CuGeSe₃ (No. 11); r2SCAN+rVV10; interband part of Im ε(ω) at a photon energy of 0.5 eV: 0.00; interband part of Im ε(ω) at a photon energy of 0.75 eV: 0.00; interband part of Im ε(ω) at a photon energy of 1 eV: 0.94; interband part of Im ε(ω) at a photon energy of 1.25 eV: 4.2; interband part of Im ε(ω) at a photon energy of 1.5 eV: 7.2; interband part of Im ε(ω) at a photon energy of 2 eV: 7.5
In₂PtNiMg₄ (No. 187); r2SCAN meta-GGA; interband part of Im ε(ω) at a photon energy of 3 eV: 12; interband part of Im ε(ω) at a photon energy of 5 eV: 5.0
Au4SnSb (F-43m); r2SCAN meta-GGA; interband part of Im ε(ω) at a photon energy of 0.5 eV: 92; interband part of Im ε(ω) at a photon energy of 0.75 eV: 52; interband part of Im ε(ω) at a photon energy of 1 eV: 34; interband part of Im ε(ω) at a photon energy of 1.25 eV: 25; interband part of Im ε(ω) at a photon energy of 1.5 eV: 23; interband part of Im ε(ω) at a photon energy of 2 eV: 18
Zr₂ScAs₃ (No. 12); r2SCAN meta-GGA; interband part of Im ε(ω) at a photon energy of 3 eV: 13; interband part of Im ε(ω) at a photon energy of 5 eV: 10
Ga₄Zn₃CuCa₂ (No. 115); r2SCAN meta-GGA; interband part of Im ε(ω) at a photon energy of 3 eV: 13; interband part of Im ε(ω) at a photon energy of 5 eV: 5.7
ZnRh₆Zr₅ (No. 71); r2SCAN meta-GGA; interband part of Im ε(ω) at a photon energy of 0.5 eV: 96; interband part of Im ε(ω) at a photon energy of 0.75 eV: 40; interband part of Im ε(ω) at a photon energy of 1 eV: 23; interband part of Im ε(ω) at a photon energy of 1.25 eV: 19; interband part of Im ε(ω) at a photon energy of 1.5 eV: 17; interband part of Im ε(ω) at a photon energy of 2 eV: 12
In₆Ir (No. 123); r2SCAN meta-GGA; interband part of Im ε(ω) at a photon energy of 3 eV: 12; interband part of Im ε(ω) at a photon energy of 5 eV: 3.6
AlAuCaSr (No. 38); r2SCAN meta-GGA; interband part of Im ε(ω) at a photon energy of 0.5 eV: 44; interband part of Im ε(ω) at a photon energy of 0.75 eV: 34; interband part of Im ε(ω) at a photon energy of 1 eV: 25; interband part of Im ε(ω) at a photon energy of 1.25 eV: 17; interband part of Im ε(ω) at a photon energy of 1.5 eV: 12; interband part of Im ε(ω) at a photon energy of 2 eV: 8.2